DFT results

formula & symmetry & case & method & result \\
\hline
Y3FeCo6Ni2 & R-3m, No. 166 & - & r²SCAN & density 7.52 g/cm³ \\
ZnScNb2N5 & P3m1 & no spin & r²SCAN & density 5.65 g/cm³; cohesive energy 5.73 eV/atom; states at Fermi level 0.308 per eV per atom \\
MgRh2Pb & Pmma, No. 51 & - & r²SCAN & density 10.89 g/cm³; energy above competing phases 98 meV/atom; cohesive energy 4.12 eV/atom; states at Fermi level 0.37 per eV per atom \\
LaCo6Sn4 & P-6m2, No. 187 & - & r²SCAN & density 8.28 g/cm³ \\